DFT results

| Crystal | Symmetry | System | Method | E_g (r2SCAN starting point of G0W0) [eV] |
|---|---|---|---|---|
| B1 Ba2 F22 V3 | R3 | start: r²SCAN | derived from DFT (r2SCAN) | 2.99 |
| Cu2SiSe3 | Cc | - | derived from DFT (r2SCAN) | 0.68 |